Q: What does r2SCAN+D3(BJ) give for Cs2TeO4 in I4/mmm?
A: The minimum optical phonon frequency ω_min at the Γ point (imaginary modes negative) is 81.48 cm^-1, the mean electronic dielectric constant ε∞ is 3.751, the direction-averaged n(0) is 1.937 and the optical birefringence (extraordinary minus ordinary) is -0.154.

Task: estimate the r²SCAN result for monoclinic GaAlB₂P₄ in Pm.
Answer: minimum optical phonon frequency ω_min at the Γ point (imaginary modes negative) 96.78 cm^-1

Task: estimate the r²SCAN result for Cu3Ag in Cmmm.
Answer: minimum optical phonon frequency ω_min at the Γ point (imaginary modes negative) 68.37 cm^-1

Q: What does rVV10 give for rhombohedral nickel monotelluride (NiTe) in R-3m (+2% uniaxial strain along [1-100], other dimensions held)?
A: The minimum optical phonon frequency ω_min at the Γ point (imaginary modes negative) is 70.77 cm^-1.

Task: estimate the r²SCAN result for RbKZnSn in P21/m (+1.2% biaxial strain in the (001) plane).
Answer: minimum optical phonon frequency ω_min at the Γ point (imaginary modes negative) 42.73 cm^-1

Task: estimate the PET-OMAD-S (machine-learned potential) result for monoclinic Be₂Sn₂PAs₃ in C2 (+3% biaxial strain in the (001) plane, other dimensions held).
Answer: minimum optical phonon frequency ω_min at the Γ point (imaginary modes negative) 83.34 cm^-1

Task: estimate the r²SCAN result for tetragonal Sc₆Ag₄AlIn in I4/mmm.
Answer: minimum optical phonon frequency ω_min at the Γ point (imaginary modes negative) 46.00 cm^-1

Q: What does r²SCAN give for cubic beryllium monoxide (BeO) in F-43m (+3% biaxial strain in the (001) plane)?
A: The minimum optical phonon frequency ω_min at the Γ point (imaginary modes negative) is 661.0 cm^-1, the average lattice thermal conductivity at 300 K is 326.6 W/mK, the lattice thermal conductivity perpendicular to the c axis at 300 K is 328.6 W/mK, the κL along the c axis at 300 K is 322.6 W/mK and the average κL at 300 K (isotopically pure) is 334.4 W/mK.
In the lab, unstrained BeO (P63mc) shows a thermal conductivity of 220 W/(m K) and a thermal conductivity of 2.2 W/(cm K) (ceramic, 99.5% BeO). In the lab, unstrained BeO (bromellite, P63mc) shows a thermal conductivity of 370 W/(m K) (in the basal plane).

Task: estimate the PET-OMAD-S (machine-learned potential) result for trigonal Nb₄V₃Mo₂ in P-3m1.
Answer: minimum optical phonon frequency ω_min at the Γ point (imaginary modes negative) 97.82 cm^-1

Q: What does r²SCAN give for rhombohedral In₃GaS₃Se₃ in R3 (-1% biaxial strain in the (0001) plane)?
A: The minimum optical phonon frequency ω_min at the Γ point (imaginary modes negative) is 51.76 cm^-1.

Task: estimate the EAM (force field) result for Heusler TiCo₂Al in Fm-3m.
Answer: minimum optical phonon frequency ω_min at the Γ point (imaginary modes negative) 171.8 cm^-1

Task: estimate the PET-OMAD-S (machine-learned potential) result for tetragonal RbLiWO₄ in I-4 (-1.2% uniaxial strain along [001]).
Answer: minimum optical phonon frequency ω_min at the Γ point (imaginary modes negative) 70.91 cm^-1